DFT results

Within revTPSS, orthorhombic Ba3ClO10P3 (space group Pca2_1) is found to have a unit cell volume (68 atoms) of 1144 Å³ and a volume per atom of 16.83 Å³.
Within HSE, monoclinic Co3Cs2KSe6 (space group C2/m) is found to have a conventional cell volume of 550.4 Å³ and a number of atoms in the cell of 24.
Within rVV10, magnesite (CMgO3) is found to have a unit cell volume (hexagonal axes, 30 atoms) of 285.0 Å³.
Ga3Al3P2Sb4 (space group P3m1) was studied in GGA-PBEsol, where its volume of the conventional unit cell (12 atoms) equals 310.0 Å³.
Tl2GeI4 (space group P-62m) was studied in r2SCAN+rVV10, where its cell volume equals 785.2 Å³ and its number of formula units Z equals 3.
Within GGA-PBEsol, Ge2Sb2SeSTe3 (space group Cm) is found to have a unit cell volume of 502.0 Å³, a number of formula units Z of 2 and a volume per atom of 27.89 Å³.
cubic OPb (space group Fm-3m) was studied in vdW-DF2, where its unit cell volume equals 159.2 Å³ and its number of formula units Z equals 4.
orthorhombic Al3FeNi4 (space group Cmmm) was studied in PET-OMat-S (machine-learned potential) (remark: not the ground state), where its unit-cell volume equals 190.4 Å³, its number of formula units Z equals 2 and its volume per atom equals 11.90 Å³.
Within r2SCAN+rVV10, Mo5NiP2 (space group C2) is found to have a conventional cell volume of 445.8 Å³ and a number of formula units Z of 4.
Within OFR2, rock-salt GaTe is found to have a cell volume (Z = 4) of 194.3 Å³.
TaNiSi2 (space group Pmn21) was studied in r²SCAN, where its volume of the conventional unit cell equals 104.7 Å³ and its number of atoms in the cell equals 8.
Within r2SCAN+D4, monoclinic BiSSbSeTe (space group Cm) is found to have a cell volume V of 595.4 Å³ and a number of formula units Z of 4.
rhombohedral InMg5 (space group R32) was studied in GGA-PBE, where its unit cell volume (hexagonal axes, 18 atoms) equals 413.7 Å³ and its volume per atom equals 22.98 Å³.
Within r²SCAN, tetragonal B8Ge2Y5 (space group P4/mbm) is found to have a cell volume (Z = 2) of 429.6 Å³ and a volume per atom of 14.32 Å³.
hexagonal Mn2Ni3Y (space group P6/mmm) was studied in MACE-MPA-0 (machine-learned potential), where its unit-cell volume (Z = 1) equals 89.01 Å³.
Within r²SCAN, LuAl3(BO3)4 (space group R32) is found to have a conventional cell volume (hexagonal axes) of 534.0 Å³ and a number of formula units Z of 3.
cubic SbSe2 (space group Pa-3) was studied in r2SCAN+D3(BJ), where its unit-cell volume (12 atoms) equals 313.5 Å³.
Within r²SCAN, tetragonal Cu17P9Si (space group I-4m2) is found to have a unit-cell volume of 734.4 Å³, a number of atoms in the cell of 54 and a volume per atom of 13.60 Å³.
Within PW91, zinc-blende AsGa (space group F-43m) is found to have a conventional cell volume of 191.1 Å³ and a number of formula units Z of 4.
tetragonal NPaSn (space group P4/nmm) was studied in r²SCAN, where its unit cell volume (Z = 2) equals 122.0 Å³.
Within mBEEF, cubic Cs2O6TeTi (space group Fm-3m) is found to have a cell volume of 551.9 Å³ and a number of formula units Z of 4.
Within r2SCAN+rVV10, zinc-blende AlP (space group F-43m) is found to have a conventional cell volume (Z = 4) of 163.1 Å³.
orthorhombic CdHgS2 (space group Pmn2_1) was studied in r2SCAN+rVV10, where its unit cell volume (8 atoms) equals 202.6 Å³.
Within OFR2, hexagonal Ga2Sr (space group P6/mmm) is found to have a cell volume V of 75.01 Å³ and a number of atoms in the cell of 3.